Computed values

Task: estimate the HSE06, on the structure from r2SCAN, of the electrons alone, at long wavelengths result for Gd$_3$GaO$_6$ [Cmc2$_1$].
Answer: birefringence 0.032 and refractive index 1.951

Q: What does r2SCAN, of the electrons alone, at long wavelengths give for SmY$_2$Ta$_3$O$_{12}$ [C2/c]?
A: The birefringence is 0.115.

Task: estimate the r2SCANh, of the electrons alone, at long wavelengths result for Cu$_2$InBSe$_4$ [I$\bar{4}$].
Answer: birefringence 0.016 and refractive index 2.853